- MoHf₃N (Pm3̄m, #221): rSCAN unit-cell volume 84.39 Å³, number of formula units Z 1
- NiCoRuSi₆ (Imm2, #44): MACE-MPA-0 (machine-learned potential) unit-cell volume (Z = 2) 249.7 Å³
- TiTaNb5N7 (I4mm): PW91 unit-cell volume (28 atoms) 300.5 Å³
- Al₃RuTaTi (Amm2, #38): vdW-DF3-opt1 unit-cell volume 182.4 Å³, number of formula units Z 2, volume per atom 15.20 Å³
- Sc3AlN4 (Cmmm): DFT (PBEsol) unit-cell volume (16 atoms) 167.9 Å³, volume per atom 10.49 Å³
- MnCuF₆ (I4/mmm, #139): r2SCAN meta-GGA unit-cell volume (16 atoms) 217.6 Å³
- Sn₃GaNb₂ (Fdd2, #43): HSE06 hybrid DFT unit-cell volume 1036 Å³, number of formula units Z 8
- In₃Ni₂Co (P4/mmm, #123): SevenNet-0 (machine-learned potential) unit-cell volume 92.84 Å³, number of atoms in the cell 6
- YMn₂Cm₂O₄NBr₂ (P4̄m2, #115): r2SCAN meta-GGA unit-cell volume 212.2 Å³, number of atoms in the cell 12
- CrZn3 (I4/mmm): HSE06 hybrid DFT unit-cell volume 243.7 Å³, number of atoms in the cell 16, volume per atom 15.23 Å³
- Sc₂CeRb₂Se₆ (C2/m, #12): r2SCAN+rVV10 unit-cell volume (Z = 2) 671.4 Å³
- Pb3Ta2O8 (R-3m): r2SCAN meta-GGA unit-cell volume (hexagonal axes, Z = 3) 632.0 Å³
- Magnéli phase Ti₆O₁₁ (P1̄, #2): r2SCAN meta-GGA unit-cell volume (34 atoms) 357.7 Å³, volume per atom 10.52 Å³
- Ba4Ir3O12 (R-3m): r2SCAN meta-GGA unit-cell volume (hexagonal axes) 862.4 Å³, number of formula units Z 3, volume per atom 15.13 Å³
- antimony telluroiodide (SbTeI) (Pnma, #62): optB86b-vdW unit-cell volume (12 atoms) 452.8 Å³
- WRb₂Cl₆ (Fm3̄m, #225): r2SCAN meta-GGA unit-cell volume 992.0 Å³, number of formula units Z 4, volume per atom 27.56 Å³
- PtIrMo (Imm2, #44): r2SCAN meta-GGA unit-cell volume 89.22 Å³, number of formula units Z 2
- CrFeBa₂O₅ (P6̄2m, #189): r2SCAN+U unit-cell volume (54 atoms) 842.9 Å³
- Mo (P63/mmc): DFT-LDA unit-cell volume (2 atoms) 30.74 Å³
- Pb₃CdCs₄Br₁₂ (Im3̄m, #229): MACE-MPA-0 (machine-learned potential) unit-cell volume (Z = 2) 1666 Å³
- Cd₂CuTi₂Zr (I4/mmm, #139): DFT (PBEsol) unit-cell volume 419.3 Å³, number of formula units Z 4
- Be₂C₃ (Pnnm, #58): HSE06 hybrid DFT unit-cell volume (Z = 2) 81.13 Å³, volume per atom 8.113 Å³
- Tl₄CsI₅ (Immm, #71): PET-OMat-S (machine-learned potential) unit-cell volume (Z = 2) 963.4 Å³
- SbTaBi₂Br₂ (P6̄m2, #187): optB88-vdW unit-cell volume 164.2 Å³, number of atoms in the cell 6